Computed values

With DFT-r2SCAN, we obtain for Ir6CuGa5 (space group Cmmm) an unscreened Drude plasma energy of 5.22 eV, a smallest eigenvalue of the unscreened plasma frequency tensor of 5.01 eV, a lowest plasmon energy of 20.18 eV, a solar absorptivity of the opaque material of 46 %, a visible light transmittance of a 10 nm film of 28 % and a spectral width of the hyperbolic regime of 0.00 eV.

Calculations on SnNb$_3$S$_6$ (space group No. 193) with r2SCAN with spin–orbit coupling (remark: The undoped crystal's own electrons and holes change the coefficient by 10 μV/K or more up to 10²¹ per cm³ at 300 K, up to 10²¹ at 600 K and up to 10²¹ at 900 K, and the second set's often at heavier doping and lower temperature too. Those values hang on the overlap, and on giving electrons and holes the same relaxation time. r2SCAN can close a real gap. HSE06 gives these bands no gap) yield an undoped Seebeck coefficient at 300 K of 14 μV/K, an undoped Seebeck coefficient at 600 K of 28 μV/K and an undoped Seebeck coefficient at 900 K of 40 μV/K.

Calculations on scandium oxide (Sc$_2$O$_3$) (space group No. 167) with DFT-r2SCAN yield a ΔE$_f$ of -3.8 eV/atom. As measured, Sc2O3 (Ia-3) has a formation enthalpy of -3.9523 eV/atom (298 K).

Calculations on 6H-perovskite Ba$_3$ZrIr$_2$O$_9$ with DFT-r2SCAN yield a mean atomic volume of 14 Å3/atom.

With r2SCAN+rVV10 shifted to the HSE06 gap, we obtain for Ba3TeSe2 (space group Immm) a refractive index n along [100] at λ = 589 nm of 2.41, a refractive index along the b axis at 589 nm of 2.40 and a real part of the refractive index for E ∥ c at 589 nm of 2.41.

With DFT-r2SCAN, we obtain for cubic SrHfO3 (space group Pm-3m) (at 10 GPa) (remark: without LO-TO splitting) a maximum zone-center phonon frequency (no LO-TO splitting) of 661 cm⁻¹.

Calculations on Fr$_2$NaCdF$_6$ (space group No. 225) with DFT-r2SCAN yield an ω$_p$ of 0.68 eV, a r.m.s. Fermi speed of 0.64 ×10⁵ m/s, a ρλ of 79.7 ×10⁻¹⁶ Ω m² and a transport spin polarization of -100 %.

Calculations on the (100) surface of Pb4S2SeTe (space group C2/m) (7.0 Å film) with DFT (LDA) yield a surface ionisation energy of 5.3 eV.

Calculations on Mg$_3$Rh$_2$In$_7$ (space group No. 15) with DFT-r2SCAN yield a ΔE$_f$ of -0.3 eV/atom.

With r2SCAN+rVV10, we obtain for Ag$_2$AlSnTe$_4$ (space group No. 82) a main component V$_{zz}$ of the EFG tensor at Te of -22.2 ×10²¹ V/m² and a Te quadrupolar asymmetry parameter η$_Q$ of 0.83.

Calculations on Mg4GeSi (space group R-3m) (at 300 K) with DFT-r2SCAN yield a frequency below which phonons contribute 50% of κ$_L$ of 82 cm⁻¹ and a frequency below which phonons contribute 90% of κ$_L$ of 219 cm⁻¹.

Calculations on C$_{14}$H$_{10}$O$_4$N$_2$ (space group No. 2) with r2SCAN+rVV10 yield an elastic modulus c$_{11}$ of 20.5 GPa, an elastic modulus c$_{12}$ of 13.8 GPa, an elastic modulus c$_{13}$ of 17.8 GPa, an elastic modulus c$_{22}$ of 38.9 GPa, an elastic modulus c$_{23}$ of 60.4 GPa and an elastic modulus c$_{33}$ of 126 GPa.

With PBEsol+SOC, we obtain for LaW$_2$Si$_2$C (space group No. 123) a near-Fermi-level density of states (DOS, window half-width ≈ 0.2 eV) of 0.427 states/eV per atom.

With DFT-r2SCAN, we obtain for Y3Ag2Al4 (space group C2/m) a bulk resistivity times mean free path along the axis where the product is largest of 30.4 ×10⁻¹⁶ Ω m².

Calculations on Sc$_2$ZrNi$_4$Ge$_2$Si$_2$ (space group No. 71) with DFT-r2SCAN yield a main component V$_{zz}$ of the EFG tensor at Sc of -1.40 ×10²¹ V/m², a Sc quadrupolar asymmetry parameter η$_Q$ of 0.68, a magnitude of e²qQ/h at the Sc site of 7.45 MHz, a highest NQR transition frequency for Sc of 1.52 MHz, a main component V$_{zz}$ of the EFG tensor at Zr of -1.10 ×10²¹ V/m² and a Zr quadrupolar asymmetry parameter η$_Q$ of 0.24.

With r2SCAN with HSE06 band edges, we obtain for amorphous Al$_2$O$_3$ with a largely disordered Zn$_3$Ca overlayer, interfacial oxygen 7 nm⁻² (remark: a learned potential made the glass; doubtful) a φ$_{Bp}$ of 4.441 eV.

With r2SCAN+rVV10, we obtain for Sr$_4$AsSe$_2$Cl (space group No. 139) an average volume of strontium atoms by Bader partitioning of 19.9 Å^3, an average volume of arsenic atoms by Bader partitioning of 45.4 Å^3, an average volume of selenium atoms by Bader partitioning of 41.8 Å^3 and an average volume of chlorine atoms by Bader partitioning of 33.8 Å^3.

With r2SCAN+rVV10, we obtain for stannite-type Cu$_2$ZnGeTe$_4$ an elongation of the Wulff polyhedron of 1, a flatness of the crystal's equilibrium form of 1.02, an area fraction of the dominant facet family in the Wulff shape of 30 %, a mean specific surface energy of the Wulff polyhedron of 0.53 J m-2, an E$_f$ of a 5 nm nanoparticle of -0.094 eV/atom and a sphericity Ψ of the equilibrium particle shape of 0.96.

With DFT-HSE06, we obtain for CsBiTeO6 (space group P312) a calculated direct band gap of 3.15 eV, a calculated E$_g$^SOC of 3.04 eV and a calculated direct band gap with SOC of 3.17 eV.

Calculations on In$_2$Al$_3$P$_4$Sb (space group No. 8) with evGW0@r2SCAN yield a calculated E$_{gap}$ of 1.9 eV.

Calculations on BaYNO (space group No. 123) with DFT-r2SCAN yield a direction-averaged hole mass m$_h$ (harmonic mean) of 0.258 m0.

With DFT-r2SCAN, we obtain for Ba$_4$H$_4$At$_3$I (space group No. 107) a lowest zone-centre optic mode frequency (negative when imaginary) of 47.26 cm⁻¹, an average ε$_∞$ of 4.468, an isotropically averaged refractive index n(λ → ∞) of 2.114 and a birefringence (n$_e$ − n$_o$) of 0.003.

Calculations on Na$_4$FePtO$_6$ (space group No. 5) with r2SCAN+U (remark: may be too low, without LO-TO splitting) yield a highest phonon frequency ω$_{max}$ of 594 cm⁻¹.

Calculations on 4H-SiC with an amorphous Mg$_2$Nb$_2$O$_7$ overlayer with DFT-r2SCAN (remark: a learned potential made the glass) yield a volumetric mass density of the gate dielectric of 3.90 g/cm^3 and an insulator ε$_∞$ of 3.60.

Calculations on TlAc$_2$CoO$_6$ (space group No. 99) with DFT-HSE06 yield a largest absolute integrated magnetization in any Co atomic sphere of 2.88 Bohr magnetons and a largest absolute integrated magnetization in any O atomic sphere of 0.31 Bohr magnetons.

With Boltzmann equation in r2SCAN, we obtain for YWN$_2$ (space group No. 62) (remark: without scattering by electrons; metallic, and in good metals electrons carry most of the heat; the lattice part leaves out scattering by electrons, so may be too high) an anisotropy factor κ$_{lat}$(max)/κ$_{lat}$(min) at T = 300 K from the BTE with the r2SCAN meta-GGA of 2.04, a lowest directional κ$_L$ at 300 K (r2SCAN, phonon BTE) of 16.99 W m⁻¹ K⁻¹, a direction-averaged lattice contribution to the thermal conductivity at 300 K from Boltzmann transport theory at the r2SCAN level of 23.14 W m⁻¹ K⁻¹ and an isotropically averaged lattice contribution to the thermal conductivity for a crystallite size of 20 nm at 300 K (DFT, r2SCAN) of 7.03 W m⁻¹ K⁻¹.

With HSE06+BSE, we obtain for silver tetracyanoborate (AgBC$_4$N$_4$) (space group No. 215) (+1.6% biaxial strain in the (001) plane, other dimensions held) an E$_b$ (lowest direct exciton) of 1.910 eV, an excitation energy of the lowest-lying bright excitonic state of 4.434 eV, an absorption edge at α = 10 μm⁻¹ of 4.289 eV, a reflectivity at 589 nm of 5.733 % and a refractive index at a wavelength of 589 nm of 1.630.

With DFT-r2SCAN, we obtain for MnRuRhAl (space group No. 216) (remark: metallic, and in good metals electrons carry most of the heat) a Pugh's ductility index (B/G) of 1.69, a speed of longitudinal sound waves of 6.48 km/s, a transverse sound velocity of 3.72 km/s, an average sound speed v$_{avg}$ of 4.13 km/s, a Θ$_D$ of 519 K and a minimum lattice thermal conductivity κ$_{min}$ of 1.4 W m⁻¹ K⁻¹.

With DFT-HSE06, we obtain for ordered ZnSe$_{0.75}$S$_{0.25}$ (space group No. 160) a calculated E$_{gap}$ of 2.5 eV.

With r2SCAN+rVV10 with HSE06 band edges, we obtain for the point defect La$_\text{Sr}$ in SrCa$_2$BiN (space group No. 123) (in the growth that favours it most) a defect formation energy at the valence band maximum (q = +1) of -0.79 eV and a defect formation energy at the valence band maximum (q = 0) of 0.04 eV.

With r2SCAN+rVV10, we obtain for NO3Br (space group P212121) a main component V$_{zz}$ of the EFG tensor at N of 1.59 ×10²¹ V/m², a N quadrupolar asymmetry parameter η$_Q$ of 0.84, a magnitude of e²qQ/h at the N site of 0.788 MHz, a highest NQR transition frequency for N of 0.757 MHz, a main component V$_{zz}$ of the EFG tensor at Br of 145 ×10²¹ V/m² and a Br quadrupolar asymmetry parameter η$_Q$ of 0.02.

Calculations on CuScSnS$_3$ (space group No. 63) with DFT-r2SCAN yield a b-axis hole effective mass of 0.40 m0, an a-axis hole effective mass of 0.58 m0 and a m$_h$* along c of 1.6 m0.